Calculated properties

With MACE-MPA-0 (machine-learned potential), we obtain for Li2Fe3TeO8 (P63mc) a cell volume V of 313.9 Å³ and a number of formula units Z of 2.
Calculations on triclinic Ca₄PrTb₃Al₄Te₁₆ (P1) with r2SCAN+rVV10 yield a cell volume V (Z = 1) of 990.1 Å³.
With r²SCAN, we obtain for Li2TiP2 (P-3m1) a cell volume V of 77.40 Å³ and a number of formula units Z of 1.
With rev-vdW-DF2, we obtain for NO2 (P21/m) a cell volume V (12 atoms) of 149.8 Å³.